Calculated properties

* TeBr [C2/m], scheme: MBD-FI, parts: chains: HSE06+MBD-FI HSE06+MBD-FI chain binding energy 145 meV/Å